compound & space group & theory & result \\
\hline
orthorhombic vanadium nickel germanide (VNiGe) & Pnma & DFT (r2SCAN) & unit cell volume (12 atoms) 158.0 Å³ \\
tetragonal cadmium tin sulfide (CdSnS$_2$) & P-4m2 & MS2 & unit cell volume (Z = 1) 117.1 Å³ \\
cubic hafnium titanium oxide (Hf$_3$TiO$_8$) & P-43m & optB88-vdW & unit cell volume 129.3 Å³; number of formula units Z 1; volume per atom 10.77 Å³ \\
orthorhombic Mn-Cu-Zn compound Mn$_3$Cu$_2$Zn$_3$ & Immm & DFT (r2SCAN) & unit cell volume 217.3 Å³; number of atoms in the cell 16 \\
trigonal MgRaAsH & P3m1 & PET-MAD-S 1.6 (machine-learned potential) & unit cell volume (4 atoms) 98.21 Å³ \\
orthorhombic Y-Ni-Zn compound Y$_2$NiZn & Amm2 & DFT (r2SCAN) & unit cell volume (Z = 2) 174.1 Å³; volume per atom 21.76 Å³ \\
tetragonal barium silver selenide (BaAg$_2$Se$_2$) & I4/mmm & WC & unit cell volume 240.0 Å³; number of atoms in the cell 10 \\
rhombohedral zinc bismuth titanium oxide (ZnBi$_2$TiO$_6$) & R3 & LDA+U & unit cell volume (hexagonal axes) 360.0 Å³; number of formula units Z 3 \\
monoclinic strontium niobium vanadium oxide (SrNbVO$_6$) & P2$_1$/c & DFT (r2SCAN) & unit cell volume 505.1 Å³; number of atoms in the cell 36; volume per atom 14.03 Å³ \\
hexagonal Ba-Pt-Au-Zn compound Ba$_4$Pt$_2$AuZn & P-6m2 & PET-OMat-S (machine-learned potential) & unit cell volume 322.5 Å³; number of formula units Z 1 \\
monoclinic La$_3$CO$_2$I$_3$ & C2/m & r2SCAN+rVV10 & unit cell volume (36 atoms) 977.4 Å³; volume per atom 27.15 Å³ \\
monoclinic scandium nickel indium silicide (Sc$_4$Ni$_2$InSi$_4$) & C2/m & DFT (r2SCAN) & unit cell volume 362.3 Å³; number of atoms in the cell 22 \\
PdGeS4 & P-1 & PET-OMAD-S+D3(BJ) (machine-learned potential) & unit cell volume (Z = 1) 105.8 Å³ \\
Ruddlesden–Popper V$_2$Sr$_3$O$_7$ & - & r2SCAN+U & unit cell volume (24 atoms) 302.4 Å³ \\
orthorhombic SiSn & Pmm2 & DFT (PBE) & unit cell volume 222.7 Å³; number of formula units Z 4 \\
monoclinic YSbSe$_3$ & P2$_1$/m & r2SCAN+rVV10 & unit cell volume 283.6 Å³; number of atoms in the cell 10 \\
tetragonal indium phosphide (InP) & P4$_2$/mnm & hybrid DFT (HSE06) & unit cell volume 216.6 Å³; number of formula units Z 4; volume per atom 27.08 Å³ \\
rhombohedral zirconium tantalum niobium nitride (Zr$_2$TaNb$_2$N$_5$) & R3m & WC & unit cell volume (hexagonal axes, 30 atoms) 333.1 Å³; volume per atom 11.10 Å³ \\
orthorhombic Cs$_2$TeSe$_2$ & Cmc2$_1$ & DFT (PBE) & unit cell volume 828.6 Å³; number of atoms in the cell 20 \\
tetragonal Ti-Fe-Ir compound Ti$_3$FeIr$_2$ & P4/mmm & PET-OMat-S (machine-learned potential) & unit cell volume 86.36 Å³; number of atoms in the cell 6 \\
monoclinic In$_2$Ag$_2$STe$_2$Se & C2 & PET-OMat-S (machine-learned potential) & unit cell volume 493.0 Å³; number of formula units Z 2 \\
orthorhombic scandium beryllium silicide (Sc$_2$BeSi$_3$) & Fmmm & DFT (r2SCAN) & unit cell volume 751.2 Å³; number of formula units Z 8 \\
tetragonal magnesium gallium telluride (MgGa$_2$Te$_4$) & I-4 & SevenNet-0 (machine-learned potential) & unit cell volume 464.6 Å³; number of formula units Z 2 \\
Mg2Al2S3Te2 & P-3m1 & MACE-MPA-0+D3(BJ) (machine-learned potential) & unit cell volume 214.1 Å³; number of atoms in the cell 9 \\
tetragonal Cu$_2$Ta$_2$Hf$_2$Ge$_2$Si$_4$SeS & P4/nmm & DFT (r2SCAN) & unit cell volume 443.0 Å³; number of formula units Z 2; volume per atom 15.82 Å³ \\
Hg2ZnSSe2 & Cm & DFT (PBE) & unit cell volume 323.1 Å³; number of formula units Z 2 \\
cubic Ti-Pd-Cu-Ga compound TiPdCuGa & F-43m & hybrid DFT (HSE06) & unit cell volume 227.7 Å³; number of atoms in the cell 16 \\
orthorhombic mercury tin bismuth arsenide (HgSnBiAs) & I2$_1$2$_1$2$_1$ & DFT-LDA & unit cell volume (Z = 4) 503.9 Å³ \\
ZrVCSi & P-3m1 & DFT (PBEsol) & unit cell volume (Z = 2) 107.1 Å³ \\
rhombohedral HfSTe & R-3m & HSE06+D3(BJ) & unit cell volume (hexagonal axes, Z = 6) 450.7 Å³ \\
tetragonal Mg$_2$Cd$_3$SeTe$_4$ & I-4m2 & CAM-B3LYP & unit cell volume 661.2 Å³; number of formula units Z 2 \\
rhombohedral ordered In$_{0.5}$Ga$_{0.5}$Te & R3m & PBE+D3(BJ) & unit cell volume (hexagonal axes, 12 atoms) 386.8 Å³; volume per atom 32.23 Å³ \\